DFT results

r2SCAN+rVV10 with HSE06 band edges predicts that As_i in leiteite ZnAs2O4 (under the most favorable growth conditions for the defect) has a formation energy E_f of the defect with charge +3 for a Fermi level at the top of the valence band of -1.81 eV, a formation energy E_f of the defect with charge +2 for a Fermi level at the top of the valence band of 0.12 eV, a formation energy E_f of the defect with charge +1 for a Fermi level at the top of the valence band of 1.06 eV, a formation energy E_f of the defect with charge 0 for a Fermi level at the top of the valence band of 3.57 eV and a formation energy E_f of the defect with charge -1 for a Fermi level at the top of the valence band of 6.34 eV.